Simulation summary

formula; space group; system; theory; result
Cd3LaZr2; #123; on the lattice of Mg3LaZr2; r²SCAN; "mean distance to the nearest neighbour 3.163 Å; mean distance from the Cd site to its 12 nearest neighbours 3.264 Å"
BeGeSb2; I-42d; (110) surface, 8.2 Å film; r²SCAN; "mean distance to the nearest neighbour 2.475 Å; distance between the film's outermost nuclei 6.707 Å; shortest distance between two atoms 2.396 Å"